Computed values

| Formula | Symmetry | Functional | Result |
|---|---|---|---|
| Cs₂TaSeBr₅ | I4mm, no. 107 | r2SCAN+rVV10 shifted to the HSE06 gap | index of refraction at 589 nm for light polarized perpendicular to the c-axis 2.10; refractive index n_c at 589 nm 2.34 |
| NaLi₂CeCl₆ | R3, no. 146 | r2SCAN+U shifted to the HSE06 gap | index of refraction at 589 nm for light polarized perpendicular to the c-axis 1.65; refractive index n_c at 589 nm 1.64 |
| Li₂BiIO₆ | R-3, no. 148 | r2SCAN shifted to the HSE06 gap | index of refraction at 589 nm for light polarized perpendicular to the c-axis 2.10; refractive index n_c at 589 nm 2.23 |
| C6H6ClN | Pnma | r2SCAN+rVV10 shifted to the HSE06 gap | refractive index n along [100] at λ = 589 nm 1.94; n_b(589 nm) 1.92; refractive index n_c at 589 nm 1.84 |
| Ba4Bi2S | I4/mmm | r2SCAN+rVV10 shifted to the HSE06 gap | index of refraction at 589 nm for light polarized perpendicular to the c-axis 3.22; refractive index n_c at 589 nm 3.48 |
| K₂UBr₄F₂ | C2/m, no. 12 | r2SCAN+U shifted to the HSE06 gap | refractive index (589 nm, 44° from c) 1.65; refractive index for 589 nm light polarised at an angle of 34° to the a-axis 1.75; n_b(589 nm) 1.78 |
| KPaWO₆ | Imma, no. 74 | r2SCAN shifted to the HSE06 gap | refractive index n along [100] at λ = 589 nm 2.08; n_b(589 nm) 2.08; refractive index n_c at 589 nm 2.09 |
| La2YSbO7 | Imma | r2SCAN shifted to the HSE06 gap | refractive index n along [100] at λ = 589 nm 1.98; n_b(589 nm) 1.99; refractive index n_c at 589 nm 1.99 |